{"compound": "CeSc2Br6", "space_group": "C2/m, No. 12", "method": "r2SCAN+rVV10", "distance between the nearest scandium and bromine atoms [Å]": 2.69, "distance between the nearest cerium and bromine atoms [Å]": 3.01}
{"compound": "MgAg4Au", "space_group": "C2/m", "method": "r2SCAN", "shortest Ag–Ag bond length [Å]": 2.86, "distance between the nearest magnesium and gold atoms [Å]": 2.88}
{"compound": "Sc3RuIn3Si2", "space_group": "P-62m", "method": "r2SCAN", "distance between the nearest indium and silicon atoms [Å]": 2.67, "distance between the nearest ruthenium and indium atoms [Å]": 2.72, "distance between the nearest scandium and ruthenium atoms [Å]": 2.85}
{"compound": "Pd5AuBi4", "space_group": "I4, No. 79", "method": "r2SCAN", "distance between the nearest palladium and gold atoms [Å]": 2.73, "shortest Pd–Pd bond length [Å]": 2.78, "distance between the nearest palladium and bismuth atoms [Å]": 2.84}
{"compound": "Cs3Ge2Br3Cl4", "space_group": "Imm2, No. 44", "method": "r2SCAN+rVV10", "distance between the nearest germanium and chlorine atoms [Å]": 2.37, "distance between the nearest germanium and bromine atoms [Å]": 2.74, "distance between the nearest cesium and chlorine atoms [Å]": 3.42, "distance between the nearest cesium and bromine atoms [Å]": 3.59}
{"compound": "Ba8IrAu3", "space_group": "C222, No. 21", "method": "r2SCAN", "distance between the nearest barium and iridium atoms [Å]": 3.03, "distance between the nearest barium and gold atoms [Å]": 3.26}
{"compound": "CaMn2PN", "space_group": "Cmcm, No. 63", "method": "r2SCAN", "distance between the nearest manganese and nitrogen atoms [Å]": 1.87, "distance between the nearest manganese and phosphorus atoms [Å]": 2.42, "distance between the nearest calcium and nitrogen atoms [Å]": 2.58}
{"compound": "Ba2CaPtO6", "space_group": "Fm-3m, No. 225", "method": "r2SCAN", "distance between the nearest platinum and oxygen atoms [Å]": 1.94, "distance between the nearest calcium and oxygen atoms [Å]": 2.24, "distance between the nearest barium and oxygen atoms [Å]": 2.96}
{"compound": "W2O5", "space_group": "Cmmm", "method": "r2SCAN+U", "distance between the nearest tungsten and oxygen atoms [Å]": 1.87}
{"compound": "Ca2MnIr4Ga3", "space_group": "P-4m2", "method": "r2SCAN", "distance between the nearest iridium and gallium atoms [Å]": 2.46, "distance between the nearest manganese and iridium atoms [Å]": 2.50, "distance between the nearest calcium and gallium atoms [Å]": 3.19}
{"compound": "(H3O)2HfF6", "space_group": "P-3m1", "method": "r2SCAN+rVV10", "distance between the nearest oxygen and hydrogen atoms [Å]": 1.02, "distance between the nearest hydrogen and fluorine atoms [Å]": 1.45, "distance between the nearest hafnium and fluorine atoms [Å]": 2.00}
{"compound": "CaIn2ZrO6", "space_group": "R3, No. 146", "method": "r2SCAN", "distance between the nearest zirconium and oxygen atoms [Å]": 2.08, "distance between the nearest indium and oxygen atoms [Å]": 2.11, "distance between the nearest calcium and oxygen atoms [Å]": 2.27}
{"compound": "Pt4In", "space_group": "I4/m, No. 87", "method": "r2SCAN", "shortest Pt–Pt bond length [Å]": 2.77, "distance between the nearest platinum and indium atoms [Å]": 2.82}
{"compound": "MgCoO3", "space_group": "Pnma, No. 62", "method": "r2SCAN+U", "distance between the nearest cobalt and oxygen atoms [Å]": 1.85, "distance between the nearest magnesium and oxygen atoms [Å]": 2.02}
{"compound": "K3NpF8", "space_group": "I4/mmm", "method": "r2SCAN", "distance between the nearest neptunium and fluorine atoms [Å]": 2.19, "distance between the nearest potassium and fluorine atoms [Å]": 2.68}
{"compound": "La3Cu2Zn2P4", "space_group": "P-3m1, No. 164", "method": "r2SCAN", "distance between the nearest copper and phosphorus atoms [Å]": 2.33, "distance between the nearest zinc and phosphorus atoms [Å]": 2.41, "distance between the nearest lanthanum and phosphorus atoms [Å]": 3.05, "distance between the nearest lanthanum and copper atoms [Å]": 3.14}
{"compound": "LuBiO4", "space_group": "P21/c, No. 14", "method": "r2SCAN", "distance between the nearest bismuth and oxygen atoms [Å]": 2.05, "distance between the nearest lutetium and oxygen atoms [Å]": 2.18}
{"compound": "NbW3Te6Se2", "space_group": "Pmm2", "method": "r2SCAN+rVV10", "distance between the nearest niobium and selenium atoms [Å]": 2.56, "distance between the nearest tungsten and selenium atoms [Å]": 2.57, "distance between the nearest tungsten and tellurium atoms [Å]": 2.72}
{"compound": "Rb4Ce3VS8", "space_group": "R-3m, No. 166", "method": "r2SCAN+rVV10", "distance between the nearest vanadium and sulfur atoms [Å]": 2.68, "distance between the nearest cerium and sulfur atoms [Å]": 2.81, "distance between the nearest rubidium and sulfur atoms [Å]": 3.27}
{"compound": "Y2FeIr3", "space_group": "R-3m", "method": "r2SCAN", "distance between the nearest iron and iridium atoms [Å]": 2.57, "distance between the nearest yttrium and iridium atoms [Å]": 2.96}
{"compound": "Sc5Ag3", "space_group": "P63/mcm, No. 193", "method": "r2SCAN", "shortest Sc–Sc bond length [Å]": 2.80, "distance between the nearest scandium and silver atoms [Å]": 2.92}
{"compound": "NaVCl3", "space_group": "C2/c, No. 15", "method": "r2SCAN+U", "distance between the nearest vanadium and chlorine atoms [Å]": 2.47, "distance between the nearest sodium and chlorine atoms [Å]": 2.68}
{"compound": "YZrB4", "space_group": "P6/mmm", "method": "r2SCAN", "shortest B–B bond length [Å]": 1.86, "distance between the nearest zirconium and boron atoms [Å]": 2.55, "distance between the nearest yttrium and boron atoms [Å]": 2.71}
{"compound": "BiCoO(AsO4)", "space_group": "P-1, No. 2", "method": "r2SCAN+U", "distance between the nearest arsenic and oxygen atoms [Å]": 1.68, "distance between the nearest cobalt and oxygen atoms [Å]": 2.04, "distance between the nearest bismuth and oxygen atoms [Å]": 2.10}